Computed values

Formula	Space group	System	Theory	a*	Colour coordinate b*	Chroma √(a*² + b*²)	Fraction of incident solar radiation absorbed by a flat surface [%]	Daylight transmittance at a film thickness of 200 nm [%]	Energy width of the hyperbolic regime [eV]
TmH2	Fm-3m	wavelength: 555, thickness: 200	DFT (PBEsol)	-10	-17	20	48	19	0.00